Within HSE06, Mo replacing Zr (Mo(Zr)) in Hf3ZrN2 in No. 164 (1 in 6) is found to have a density of states within about 0.4 eV of the Fermi level of 0.461 states/eV per atom.
W3Sn in No. 223 was studied in r2SCAN, where its density of states within about 0.4 eV of the Fermi level equals 0.500 states/eV per atom.
Within HSE06, PbNb6Se16 in Amm2 is found to have a density of states within about 0.4 eV of the Fermi level of 0.285 states/eV per atom.
Pt2B in No. 123 was studied in PBEsol+SOC, where its density of states within about 0.4 eV of the Fermi level equals 0.313 states/eV per atom.
Within OFR2, Ta replacing Nb (Ta(Nb)) in Hf2NbS3Te3 in No. 156 (1 in 4) is found to have a density of states within about 0.4 eV of the Fermi level of 0.418 states/eV per atom.
Ni4Cu4Zn in I4/mmm was studied in r2SCAN, where its density of states within about 0.4 eV of the Fermi level equals 0.933 states/eV per atom.
Within r²SCAN+D3(BJ), Pt3TiTeSe7 in No. 8 (+1.6% biaxial strain in the (001) plane, other dimensions held) is found to have a density of states within about 0.4 eV of the Fermi level of 0.174 states/eV per atom, an energy relative to the unstrained cell of 3.163 meV/atom and a mean in-plane stress, positive in tension of 1.461 GPa.
Within WC, a neutral Cu-on-Sc antisite (Cu(Sc)) in CaScCu2Ge2 in No. 164 (24-atom cell) is found to have a density of states within about 0.4 eV of the Fermi level of 0.398 states/eV per atom.
Pt3Si2 in No. 63 was studied in HISS, where its density of states within about 0.4 eV of the Fermi level equals 0.250 states/eV per atom.
Within PBEsol, Al replacing Cu (Al(Cu)) (12-fold site) in eta-carbide-type Ti3Cu3O (1 in 12) (remark: doubtful: the average over energy may be far from the value at the Fermi level itself, and can even change the other way) is found to have a density of states within about 0.4 eV of the Fermi level of 0.863 states/eV per atom.
Within r²SCAN+SOC, Se replacing C (Se(C)) in V2AlC MAX phase in No. 194 (1 in 8) is found to have a density of states within about 0.4 eV of the Fermi level of 0.620 states/eV per atom.
Within r2SCAN, a neutral Ti-on-Cu antisite (Ti(Cu)) in HfTiCo2Cu2Al2 in No. 115 (32-atom cell) is found to have a density of states within about 0.4 eV of the Fermi level of 0.673 states/eV per atom.